crystal	space group	method	Np magnetic moment [μB]
Na4U3NpN8	R-3m	r²SCAN	2.57